formula & symmetry & system & method & remark & result \\
\hline
amorphous AlN & - & Te on Al's site, mean over sites & HSE06 & this method failed its lab check in oxides; a learned potential made the glass & (2+/+) thermodynamic transition level above the valence band edge 0.37 eV; (2+/+) thermodynamic transition level below the conduction band edge 3.15 eV; (+/0) thermodynamic transition level above the valence band edge 2.39 eV; donor ionization energy (+/0) 1.12 eV \\
PdSO4 & C2/c & C replacing O (C_O), Wyckoff site 8f, x = 0.17, y = 0.06, z = 0.79 & HSE06 & - & (2+/+) thermodynamic transition level above the valence band edge 0.14 eV; (2+/+) thermodynamic transition level below the conduction band edge 3.01 eV; (+/0) thermodynamic transition level above the valence band edge 0.70 eV; donor ionization energy (+/0) 2.46 eV \\
spinel MgSc2Se4 & Fd-3m & Mg vacancy & HSE06 & - & (2+/2−) thermodynamic transition level above the valence band edge 0.50 eV; (2+/2−) thermodynamic transition level below the conduction band edge 1.53 eV \\
Y3Cu3Sb4 & I-43d & Cu interstitial (Cu_i) & DD-RSH-CAM & - & (+/0) thermodynamic transition level above the valence band edge 0.42 eV; donor ionization energy (+/0) 0.00 eV \\
AgPS & Pnma & N on S's site & r2SCAN with HSE06 band edges & - & acceptor ionization energy (0/−) 0.05 eV; (0/−) thermodynamic transition level below the conduction band edge 0.84 eV \\
beta-As2Te3 & - & vacant As site (Va_As) & HSE06 & - & (+/3−) thermodynamic transition level above the valence band edge 0.25 eV; (+/3−) thermodynamic transition level below the conduction band edge 0.27 eV \\
a-O-Y (40 at.% Y, balance O) & - & Nb replacing Y (Nb_Y), site average & HSE06 & this method failed its lab check; a learned potential made the glass & (2+/+) thermodynamic transition level above the valence band edge 3.65 eV; (2+/+) thermodynamic transition level below the conduction band edge 1.54 eV; (+/0) thermodynamic transition level above the valence band edge 4.35 eV; donor ionization energy (+/0) 0.85 eV; acceptor ionization energy (0/−) 4.55 eV; (0/−) thermodynamic transition level below the conduction band edge 0.65 eV \\
BaTi2F10 & C2/c & interstitial H atom (H_i) & DD-RSH-CAM & - & (+/0) thermodynamic transition level above the valence band edge 7.15 eV; donor ionization energy (+/0) 2.67 eV \\
YGaS3 & Ama2 & S vacancy, site 4b at 0.25 0.07 0.71 & DD-RSH-CAM & - & (2+/0) thermodynamic transition level above the valence band edge 2.31 eV; (2+/0) thermodynamic transition level below the conduction band edge 1.25 eV; acceptor ionization energy (0/−) 2.83 eV; (0/−) thermodynamic transition level below the conduction band edge 0.73 eV; (−/2−) thermodynamic transition level above the valence band edge 2.92 eV; (−/2−) thermodynamic transition level below the conduction band edge 0.63 eV \\
monoclinic Ga2O3 & - & Ga interstitial paired with S replacing O (Ga_i–S_O) & HSE06 & S_O–Ga_i(+5) may not be converged; S_O–Ga_i(+3) may not be converged & (5+/3+) thermodynamic transition level above the valence band edge 0.91 eV; (5+/3+) thermodynamic transition level below the conduction band edge 3.28 eV \\
ErBi2O4Cl & P4/mmm & Zr on Er's site & HSE06 & 4f levels left out & (+/0) thermodynamic transition level above the valence band edge 2.45 eV; donor ionization energy (+/0) 0.00 eV \\
GaAl3N4 & Pmn21 & N vacancy, site 4b at 0.24 0.66 0.38 & HSE06 & - & acceptor ionization energy (0/−) 4.36 eV; (0/−) thermodynamic transition level below the conduction band edge 0.60 eV \\
AgBi3O2(PO4)2 & P1 & antisite Bi on the Ag sublattice (Bi_Ag) & HSE06 & further charges may be stable & (2+/+) thermodynamic transition level above the valence band edge 2.99 eV; (2+/+) thermodynamic transition level below the conduction band edge 0.73 eV \\
monoclinic HfO2 & P21/c & Sc replacing Hf paired with Lu replacing Hf (Sc_Hf–Lu_Hf) & HSE06 & - & (0/2−) thermodynamic transition level above the valence band edge 0.95 eV; (0/2−) thermodynamic transition level below the conduction band edge 4.74 eV \\
β-Si3N4 & P63/m & Hf replacing Si (Hf_Si) & PBE0 & - & acceptor ionization energy (0/−) 5.12 eV \\
PbTiO3 & C2/c & Ti interstitial (Ti_i) & r2SCAN with HSE06 band edges & further charges may be stable & (4+/3+) thermodynamic transition level above the valence band edge 2.49 eV; (4+/3+) thermodynamic transition level below the conduction band edge 1.36 eV; (3+/2+) thermodynamic transition level above the valence band edge 2.98 eV; (3+/2+) thermodynamic transition level below the conduction band edge 0.87 eV; (2+/+) thermodynamic transition level above the valence band edge 3.23 eV; (2+/+) thermodynamic transition level below the conduction band edge 0.62 eV \\
CaAl2Te4 & P4/nbm & antisite Al on the Te sublattice (Al_Te) & DD-RSH-CAM & further charges may be stable & (−/2−) thermodynamic transition level above the valence band edge 2.04 eV; (−/2−) thermodynamic transition level below the conduction band edge 0.16 eV \\
alpha-quartz SiO2 & - & N replacing O paired with B replacing Si (N_O–B_Si) & HSE06 & - & (+/0) thermodynamic transition level above the valence band edge 2.44 eV; donor ionization energy (+/0) 5.35 eV; acceptor ionization energy (0/−) 3.40 eV; (0/−) thermodynamic transition level below the conduction band edge 4.38 eV; (−/2−) thermodynamic transition level above the valence band edge 5.74 eV; (−/2−) thermodynamic transition level below the conduction band edge 2.05 eV \\
Ba3TiS5 & I4/mcm & Ti interstitial (Ti_i) & HSE06 & further charges may be stable & (3+/2+) thermodynamic transition level above the valence band edge 0.81 eV; (3+/2+) thermodynamic transition level below the conduction band edge 1.40 eV; (2+/+) thermodynamic transition level above the valence band edge 1.47 eV; (2+/+) thermodynamic transition level below the conduction band edge 0.74 eV \\
4H-SiC & P63mc & O on C's site next to O on C's site & r2SCAN & O_C–O_C(+4) may not be converged & (4+/2+) thermodynamic transition level above the valence band edge 0.26 eV \\
Ga4AsP3 & P-43m & vacant P site (Va_P) & HSE06 & - & (3+/+) thermodynamic transition level above the valence band edge 0.15 eV; (3+/+) thermodynamic transition level below the conduction band edge 1.79 eV; (+/−) thermodynamic transition level above the valence band edge 0.85 eV; (+/−) thermodynamic transition level below the conduction band edge 1.09 eV \\
InAsS3 & Cmc21 & Mg replacing In (Mg_In) & DD-RSH-CAM & - & acceptor ionization energy (0/−) 0.01 eV; (0/−) thermodynamic transition level below the conduction band edge 1.54 eV \\
hexagonal BN & - & antisite N on the B sublattice (N_B) & HSE06 & further charges may be stable; The perfect crystal gains by a distortion that a defect or a carrier set off in another calculation, so it is probably unstable at 0 K, and these numbers are for the undistorted form & (2+/+) thermodynamic transition level above the valence band edge 0.16 eV; (2+/+) thermodynamic transition level below the conduction band edge 4.71 eV; (+/0) thermodynamic transition level above the valence band edge 1.90 eV; donor ionization energy (+/0) 2.97 eV \\
LiBeN2H5F4 & Pna21 & Cl replacing F (Cl_F), site at 0.2 0.89 0.8, multiplicity 4, Wyckoff letter a & HSE06 & - & (+/0) thermodynamic transition level above the valence band edge 1.17 eV; donor ionization energy (+/0) 6.36 eV \\
BaCa2MgSi2O8 & P-3 & Li on Ca's site & HSE06 & further charges may be stable & acceptor ionization energy (0/−) 0.85 eV; (0/−) thermodynamic transition level below the conduction band edge 6.08 eV \\
CdZnSe2 & I-42d & In on Cd's site & DD-RSH-CAM & - & (+/0) thermodynamic transition level above the valence band edge 2.44 eV; donor ionization energy (+/0) 0.02 eV \\